Computed values

compound, space group, theory, result
La10Ge3Sb3, P-62m, r2SCAN meta-GGA, mean Bader charge (La) 1.14 e; mean Bader charge (Ge) -1.93 e; mean Bader charge (Sb) -1.81 e
BaTiO3 (BTO), C2/m, r2SCAN meta-GGA, mean Bader charge (Ba) 1.61 e; mean Bader charge (Ti) 2.24 e; mean Bader charge (O) -1.28 e
Cs2LaCuCl6, Fm-3m, r2SCAN+rVV10, mean Bader charge (Cs) 0.88 e; mean Bader charge (La) 2.05 e; mean Bader charge (Cu) 0.73 e; mean Bader charge (Cl) -0.76 e
LiZnInCl6, P-31c, r2SCAN meta-GGA, mean Bader charge (Li) 0.93 e; mean Bader charge (Zn) 1.24 e; mean Bader charge (In) 1.76 e; mean Bader charge (Cl) -0.65 e